Formula, Space group, Method, Result
GaNbOs2, "Fm-3m, #225", r2SCAN meta-GGA, cell volume V (16 atoms) 238.9 Å³; volume per atom 14.93 Å³
rock-salt TaC, "Fm-3m, #225", revTPSS, cell volume V 88.35 Å³; number of formula units Z 4
ZrCu2Tl2S4, "P42/mcm, #132", r²SCAN+rVV10, cell volume V (Z = 2) 406.4 Å³; volume per atom 22.58 Å³
InGa3, Pmmm, GGA-PBE, cell volume V (4 atoms) 84.10 Å³; volume per atom 21.03 Å³
SnThTe, "P4/nmm, #129", r²SCAN+rVV10, cell volume V 177.2 Å³; number of formula units Z 2
SrCaOsH6, F-43m, GGA-PBE, cell volume V (36 atoms) 415.8 Å³
Mg2La, "P63/mmc, #194", r2SCAN meta-GGA, cell volume V 340.7 Å³; number of atoms in the cell 12; volume per atom 28.39 Å³
SrLaCuSbO6, Pc, r2SCAN meta-GGA, cell volume V (Z = 2) 257.6 Å³
PdMg4Y, "Cmcm, #63", r²SCAN+rVV10, cell volume V 540.5 Å³; number of atoms in the cell 24; volume per atom 22.52 Å³
2H-SiGe, -, PET-MAD-S 1.6 (machine-learned potential), cell volume V 85.63 Å³; number of formula units Z 2
orthorhombic Mo2C, -, SevenNet-l3i5 (machine-learned potential), cell volume V 151.4 Å³; number of atoms in the cell 12; volume per atom 12.62 Å³
AgCu2NbSe4, P-42m, r2SCAN meta-GGA, cell volume V 198.6 Å³; number of formula units Z 1